KCd2Hg2Sb3 (space group R-3m) was studied in PET-MAD-S 1.6 (machine-learned potential), where its formation energy equals -0.18 eV per atom.
Within r2SCAN+U, ZnCoF6 (space group P-31c) is found to have a formation energy of -2.06 eV per atom.
Rb5Br4F (space group I4) was studied in r2SCAN+rVV10, where its formation energy equals -2.12 eV per atom.
Within r2SCAN+U, Ni2HfGeO6 (space group R3) is found to have a formation energy of -2.19 eV per atom.
HfPt2 (space group Cmcm) was studied in r2SCAN, where its formation energy equals -1.11 eV per atom.
Within r2SCAN+rVV10, ordered Mg0.5Cd0.5Se (space group Pmn21) is found to have a formation energy of -1.09 eV per atom.
Within r2SCAN, Nb2MoCo (space group P4/mmm) is found to have a formation energy of -0.10 eV per atom.
Within r2SCAN, Ca3Sc8ThO16 (space group Pm) is found to have a formation energy of -3.63 eV per atom.